Calculated properties

Task: estimate the r2SCAN result for glassy Al0.69Si0.31O1.66 (remark: a learned potential made the glass).
Answer: formation energy -3.038 eV/atom

Q: What does r2SCAN give for amorphous Sr58Si37Ta5 oxynitride with 34% N (remark: a learned potential made the glass)?
A: The formation energy is -2.462 eV/atom.

Q: What does r²SCAN+D3 give for glassy Se0.83Ga0.12Ge0.05 (remark: a learned potential made the glass)?
A: The formation energy is -0.137 eV/atom.

Task: estimate the r²SCAN+D3 result for glassy Se0.53Ge0.4Si0.07 (remark: a learned potential made the glass).
Answer: formation energy -0.174 eV/atom

Task: estimate the r²SCAN+D3 result for glassy Ge0.4Se0.288Si0.17S0.142 (remark: a learned potential made the glass).
Answer: formation energy -0.141 eV/atom

Q: What does r2SCAN give for amorphous Si79Y15Al6 oxynitride with 30% N (remark: a learned potential made the glass)?
A: The formation energy is -2.420 eV/atom.

Q: What does r2SCAN give for glassy Si0.94Sr0.06O1.94 (remark: a learned potential made the glass)?
A: The formation energy is -2.939 eV/atom.

Q: What does r2SCAN give for glassy silicon aluminum scandium titanium oxynitride (Al/(Si+Al+Sc+Ti) = 0.34, Sc/(Si+Al+Sc+Ti) = 0.16, Ti/(Si+Al+Sc+Ti) = 0.07, N/(N+O) = 0.16) (remark: a learned potential made the glass)?
A: The formation energy is -2.777 eV/atom.

Task: estimate the r2SCAN result for amorphous Si48Ta31Al12Ti9 oxide (remark: a learned potential made the glass).
Answer: formation energy -2.956 eV/atom

Q: What does r2SCAN give for amorphous silicon magnesium titanium oxide (Mg/(Si+Mg+Ti) = 0.35, Ti/(Si+Mg+Ti) = 0.09) (remark: a learned potential made the glass)?
A: The formation energy is -2.933 eV/atom.

Q: What does r²SCAN+D3 give for glassy Te0.65Ge0.35 (remark: a learned potential made the glass)?
A: The formation energy is 0.052 eV/atom.

Task: estimate the r²SCAN+D3 result for amorphous Ge24Sb6Se70 (remark: a learned potential made the glass).
Answer: formation energy -0.160 eV/atom